When orthorhombic scandium oxychloride (ScOCl) (Pmmn) is calculated with vdW-DF-cx, the conventional cell volume is 112.7 Å³ and the number of atoms in the cell is 6. When rhombohedral Ba$_{2}$Be$_{2}$HfO$_{6}$ (R$\bar{3}$m) is calculated with r2SCAN, the conventional cell volume (hexagonal axes) is 440.6 Å³, the number of atoms in the cell is 33 and the volume per atom is 13.35 Å³. We ran rev-vdW-DF2 on trigonal Hf$_{2}$TiS$_{2}$Se$_{4}$ (P$\bar{3}$m1) and found that its conventional cell volume (9 atoms) is 204.4 Å³. When trigonal Ga$_{4}$TeS$_{3}$ (P3m1) is calculated with r2SCAN+rVV10, the conventional cell volume is 189.0 Å³ and the number of formula units Z is 1. We ran HSE06 on Ca2Sn3O8 (C2/m) and found that its conventional cell volume (Z = 2) is 359.8 Å³. When rhombohedral NaAsSe$_{2}$ (R$\bar{3}$m) is calculated with PBEsol, the conventional cell volume (hexagonal axes, 12 atoms) is 271.6 Å³ and the volume per atom is 22.63 Å³. We ran HSE06 on orthorhombic BaScAuTe$_{3}$ (Cmcm) and found that its conventional cell volume is 728.6 Å³ and its number of formula units Z is 4. We ran PBEsol on trigonal Ca$_{2}$MgO$_{3}$ (P$\bar{3}$m1) and found that its conventional cell volume (6 atoms) is 72.96 Å³. We ran HSE06 on Ta3W (Cmcm) and found that its conventional cell volume is 279.1 Å³ and its number of atoms in the cell is 16. We ran r2SCAN on orthorhombic ordered Cd$_{0.2}$Mg$_{0.8}$S$_{0.6}$Te$_{0.4}$ (Imm2) and found that its conventional cell volume (20 atoms) is 539.9 Å³. We ran r2SCAN on Zr2CoAs2 (P-3m1) and found that its conventional cell volume (Z = 2) is 174.9 Å³. When tetragonal Cu$_{8}$Al (I4/mmm) is calculated with HISS, the conventional cell volume (Z = 2) is 218.8 Å³. When trigonal TiSnPtSe$_{6}$ (P3m1) is calculated with rev-vdW-DF2, the conventional cell volume (Z = 1) is 207.3 Å³. When CaCuSiO4·H2O (P21/c) is calculated with r2SCAN, the conventional cell volume (40 atoms) is 420.0 Å³. We ran r2SCANh on monoclinic GaTi$_{2}$SbO$_{8}$ (P2/c) and found that its conventional cell volume is 248.6 Å³ and its number of atoms in the cell is 24. We ran PET-OMAD-S (machine-learned potential) on monoclinic Pd$_{4}$AuIn (C2/m) and found that its conventional cell volume (12 atoms) is 187.5 Å³. We ran r2SCAN on triclinic AgIr$_{7}$N$_{16}$ (P1) and found that its conventional cell volume (Z = 1) is 224.6 Å³. We ran r2SCAN+D4 on trigonal sodium tetraiodoindate (NaInI$_{4}$) (P3m1) and found that its conventional cell volume (Z = 1) is 212.6 Å³ and its volume per atom is 35.43 Å³. When hexagonal Lu$_{3}$Ni$_{2}$Pb$_{4}$ (P$\bar{6}$) is calculated with r2SCAN, the conventional cell volume is 204.3 Å³ and the number of formula units Z is 1. When In4TeSeS2 (P1) is calculated with HSE06+D3, the conventional cell volume (16 atoms) is 486.8 Å³ and the volume per atom is 30.43 Å³. We ran r2SCAN on monoclinic NaNi$_{28}$Zn$_{22}$Ga$_{5}$ (C2/m) and found that its conventional cell volume is 1314 Å³ and its number of formula units Z is 2. We ran GFN1-xTB (tight binding) on In2Al2P3As (Cm) and found that its conventional cell volume (16 atoms) is 378.4 Å³. When tetragonal InBH$_{4}$ (P4$_{2}$/nmc) is calculated with r2SCAN, the conventional cell volume is 153.7 Å³, the number of formula units Z is 2 and the volume per atom is 12.81 Å³. When hollandite TiO2 (I4/m) is calculated with HSE06, the conventional cell volume (24 atoms) is 305.3 Å³. We ran PBEsol on WMoRu6 (P-6m2) and found that its conventional cell volume is 111.2 Å³ and its number of formula units Z is 1. We ran r2SCAN on cubic MgRh$_{2}$ (Fd$\bar{3}$m) and found that its conventional cell volume is 379.0 Å³ and its number of formula units Z is 8. When monoclinic Sc$_{2}$AlIn$_{3}$N$_{6}$ (C2/m) is calculated with PET-OMAD-S (machine-learned potential), the conventional cell volume is 273.3 Å³ and the number of atoms in the cell is 24. We ran LDA on tetragonal La$_{2}$AsBi (P4/mmm) and found that its conventional cell volume (Z = 1) is 124.8 Å³. We ran PBEsol on orthorhombic FeRuB$_{2}$ (Imm2) and found that its conventional cell volume (8 atoms) is 73.89 Å³. We ran PET-OMAD-S (machine-learned potential) on monoclinic ordered Sn$_{0.25}$Si$_{0.25}$Ge$_{0.5}$ (Cm) and found that its conventional cell volume is 208.8 Å³ and its number of atoms in the cell is 8. When orthorhombic TaVN$_{2}$ (Imm2) is calculated with PBE, the conventional cell volume is 157.8 Å³ and the number of formula units Z is 4. When monoclinic Tl$_{3}$Bi$_{2}$NpS$_{6}$ (C2/m) is calculated with r2SCAN+rVV10, the conventional cell volume is 647.3 Å³, the number of atoms in the cell is 24 and the volume per atom is 26.97 Å³.